Computed values

Q: What does DFT (r2SCAN) give for CsRb₂As (space group Fm3̄m, No. 225)?
A: The cell volume V is 626.1 Å³ and the number of formula units Z is 4.

Task: estimate the DFT (PBEsol) result for Rb₂CuAuI₆ (space group I4/mmm, No. 139).
Answer: cell volume V 751.0 Å³, number of formula units Z 2 and volume per atom 37.55 Å³

Task: estimate the hybrid DFT (HSE06) result for Y₂Ag₂Sn (space group P2/m, No. 10).
Answer: cell volume V (5 atoms) 119.3 Å³

Q: What does Stillinger-Weber (force field) give for Zn₅SeTe₄ (space group I4̄, No. 82)?
A: The cell volume V is 543.3 Å³ and the number of formula units Z is 2.

Task: estimate the DFT (PBEsol) result for BaCuO6I (space group P-31c).
Answer: cell volume V (18 atoms) 265.3 Å³

Task: estimate the DFT (r2SCAN) result for MgCd₂ZnSe₄ (space group I4̄, No. 82).
Answer: cell volume V (16 atoms) 424.5 Å³ and volume per atom 26.53 Å³

Q: What does optB86b-vdW give for NiCu₂Zn (space group P4/mmm, No. 123)?
A: The cell volume V (Z = 1) is 46.92 Å³.

Q: What does DFT (PBEsol) give for AuCuZn (space group P3m1, No. 156)?
A: The cell volume V (3 atoms) is 42.00 Å³ and the volume per atom is 14.00 Å³.

Q: What does r2SCAN+rVV10 give for LaNiC₂ (space group Amm2, No. 38)?
A: The cell volume V is 110.2 Å³ and the number of formula units Z is 2.

Task: estimate the DFT (r2SCAN) result for Zr6CuTe2 (space group P-62m).
Answer: cell volume V (9 atoms) 193.7 Å³ and volume per atom 21.52 Å³

Q: What does r2SCAN+rVV10 give for Ga4Se3S (space group P63mc)?
A: The cell volume V is 380.8 Å³ and the number of atoms in the cell is 16.

Q: What does r2SCAN+SOC give for SrCa₄Ag₂ (space group P2₁/m, No. 11)?
A: The cell volume V is 482.3 Å³, the number of atoms in the cell is 14 and the volume per atom is 34.45 Å³.

Q: What does r2SCAN+rVV10 give for Ag₄SnSe₄ (space group Cmcm, No. 63)?
A: The cell volume V is 905.4 Å³, the number of formula units Z is 4 and the volume per atom is 25.15 Å³.

Task: estimate the PET-OMat-S (machine-learned potential) result for BaY₃Pd (space group Pm3̄m, No. 221).
Answer: cell volume V 176.5 Å³, number of formula units Z 1 and volume per atom 35.31 Å³

Q: What does DFT (PBE) give for ordered Sn₀.₁₂₅Si₀.₈₇₅C (space group Pm, No. 6)?
A: The cell volume V (16 atoms) is 178.6 Å³.

Q: What does DFT (r2SCAN) give for KPrP₄O₁₂ (space group P2₁, No. 4)?
A: The cell volume V (36 atoms) is 501.8 Å³.